1. AlZnCa (F4̄3m): PBEsol unit cell volume 277.4 Å³, number of formula units Z 4, volume per atom 23.12 Å³